Simulation summary

r2SCAN+rVV10 predicts that tetragonal BiCa4AsN (I4mm) has a PDOS(EF) of calcium 3d orbitals per eV per atom of Ca of 0.14, a PDOS(EF) of bismuth 6s orbitals per eV per atom of Bi of 0.004, a PDOS(EF) of bismuth 6p orbitals per eV per atom of Bi of 0.99, a PDOS(EF) of arsenic 4s orbitals per eV per atom of As of 0.004, a PDOS(EF) of arsenic 4p orbitals per eV per atom of As of 0.64 and a PDOS(EF) of nitrogen 2p orbitals per eV per atom of N of 0.55.
DFT-r2SCAN gives monoclinic AgRuP2O8 (C2/m) (absolute temperature 600 K) a lattice thermal conductivity of 1.7 W/(m K), an isotopically pure lattice thermal conductivity of 1.7 W/(m K), a lattice thermal conductivity κL for 100 nm grains of 1.6 W/(m K), a thermal diffusivity due to phonons of 0.57 mm²/s, a volumetric heat capacity at constant volume of 2.89 MJ/(m³ K) and a mode-heat-capacity-weighted average anharmonic linewidth as a percentage of frequency of 6.6.